Calculated properties

1. IrHfSi (P-62m, No. 189): r²SCAN conventional cell volume 140.8 Å³, number of atoms in the cell 9
2. indium monotelluride (I4/mcm, No. 140): GGA-PBEsol volume of the unit cell 489.5 Å³, number of formula units Z 8
3. ZnBe3SeTe3 (Pm, No. 6): HSE06 unit cell volume (Z = 1) 180.6 Å³
4. MgPbSSe (P-6m2): r²SCAN+rVV10 volume of the unit cell (8 atoms) 185.9 Å³, volume per atom 23.24 Å³